First-principles data

formula & space group & functional & remark & result & expt. \\
\hline
monoclinic VBrCl$_{2}$ & C2/m & r²SCAN+U & the magnetic order is undecided & magnetisation μ$_{0M}$ 0.23 T; ferromagnetic stabilization energy relative to the lowest competing magnetic order 0.0 meV per magnetic atom & - \\
angelellite (Fe$_{4}$O$_{11}$As$_{2}$) & - & r²SCAN & - & magnetisation μ$_{0M}$ 0.00 T & - \\
B35 SnCo & - & r²SCAN & the magnetic order is undecided & magnetisation μ$_{0M}$ 0.00 T; magnitude of the spin polarization at the Fermi level 0.0 %; ferromagnetic stabilization energy relative to the lowest competing magnetic order -2.3 meV per magnetic atom & - \\
Tl2AgCuF6 & Fm-3m & r²SCAN & - & magnetisation μ$_{0M}$ 0.00 T & - \\
VO & Pmmn & r²SCAN+U & - & magnetisation μ$_{0M}$ 0.00 T; ferromagnetic stabilization energy relative to the lowest competing magnetic order -329 meV per magnetic atom & - \\
monoclinic MnCuF$_{4}$ & P2/c & r²SCAN+U & - & magnetisation μ$_{0M}$ 0.65 T & - \\
ScFe6Al6 & Immm & r²SCAN & - & magnetisation μ$_{0M}$ 0.76 T; magnitude of the spin polarization at the Fermi level 1 % & - \\
Mg4MnO5 & R-3m & r²SCAN+U & - & magnetisation μ$_{0M}$ 0.00 T; ferromagnetic stabilization energy relative to the lowest competing magnetic order -55 meV per magnetic atom & - \\
cubic CuNaCs$_{2}$Cl$_{6}$ & Fm$\bar{3}$m & r²SCAN+rVV10 & - & magnetisation μ$_{0M}$ 0.00 T & - \\
post-perovskite ferric oxide & - & r²SCAN+U & - & magnetisation μ$_{0M}$ 0.00 T; ferromagnetic stabilization energy relative to the lowest competing magnetic order -174 meV per magnetic atom & Fe2O3 (maghemite): saturation magnetisation = 0.535 T \\
monoclinic Cr$_{3}$Ga$_{2}$O$_{8}$ & C2/m & r²SCAN+U & the magnetic order is undecided & magnetisation μ$_{0M}$ 0.66 T; ferromagnetic stabilization energy relative to the lowest competing magnetic order 0.0 meV per magnetic atom & - \\
CaMn2P2 & P-3m1 & r²SCAN+rVV10 & - & magnetisation μ$_{0M}$ 0.00 T & - \\
trigonal NiO (nickel oxide) & P$\bar{3}$m1 & r²SCAN+U & - & magnetisation μ$_{0M}$ 0.00 T; ferromagnetic stabilization energy relative to the lowest competing magnetic order -105 meV per magnetic atom & - \\